Al5P2As3 (I-4m2)
functional: PET-MAD-S 1.6+D3(BJ) (machine-learned potential)
conventional cell volume: 432.3 Å³
number of formula units Z: 2